[r2SCAN] TaRuPt (No. 107): net magnetic moment = 0.8 μB/formula unit
[r2SCAN] NbRuB (Pmma): magnetic moment per formula unit = 0.00 μB
[HSEsol] NaInTe2 (I-4m2): net magnetic moment = 0.00 μB per formula unit
[AM05] Fe5W3 (No. 229) (remark: another spin order may be lower): magnetic moment per formula unit = 8.79 μB
[r2SCAN+rVV10] Tl7Sm6SnSe14 (No. 148) (remark: 4f moments left out): total spin moment = 0.00 μB per formula unit
[HSE06] Cd2MnTeO6 (No. 14): total magnetic moment per formula unit = 0.00 μB
[r2SCAN] Sc8CoCu2 (No. 12): net magnetic moment = 0.79 μB per formula unit
[r2SCAN] Zr5Al (No. 65): total spin moment = 0.00 μB per formula unit
[r2SCAN] Cs2Li2TiO4 (P-1): magnetic moment per formula unit = 0.00 μB
[HSE06] Cs3OsS4 (No. 139) (remark: another spin order may be lower): magnetic moment = 1.00 μB/formula unit
[r2SCAN+U] Ca2CuCoO4 (No. 123): net moment per formula unit = 0.00 μB
[r2SCAN] rhombohedral potassium niobate (No. 160): net moment = 0.00 μB per formula unit
[r2SCAN] LaNbGe3 (No. 194): magnetic moment = 0.00 μB per formula unit
[PBE] CsInSnS4 (No. 11): total spin moment = 0.00 μB/formula unit
[PBEsol] VNiB3 (No. 63): total magnetic moment = 0.00 μB per formula unit
[PBE+U] Na3Ag2V2F13 (C2/m) (remark: another spin order may be lower): magnetic moment = 2.0 μB per formula unit